Computed values

GeVO₄ (space group Cmmm) (for T = 300 K) was studied in r²SCAN+U, where its frequency below which phonons contribute 50% of κL in 100 nm grains equals 188 cm-1 and its frequency below which phonons contribute 90% of κL in 100 nm grains equals 362 cm-1.
Within r²SCAN, Ca₅N₂Se₂ (space group C2/m) (for T = 300 K) is found to have a frequency below which phonons contribute 50% of κL in 100 nm grains of 71 cm-1 and a frequency below which phonons contribute 90% of κL in 100 nm grains of 277 cm-1.
Within r²SCAN+rVV10, LaYSe₃ (space group Pnma) (for T = 300 K) is found to have a frequency below which phonons contribute 50% of κL in 100 nm grains of 63 cm-1 and a frequency below which phonons contribute 90% of κL in 100 nm grains of 137 cm-1.
ZnB₂O₄ (space group C2/c) (for T = 600 K) was studied in r²SCAN, where its frequency below which phonons contribute 50% of κL in 100 nm grains equals 263 cm-1 and its frequency below which phonons contribute 90% of κL in 100 nm grains equals 705 cm-1.